Simulation summary

According to r²SCAN, Co2Ni8Zn (#12) has a D(E_F) of 0.82 per eV per atom.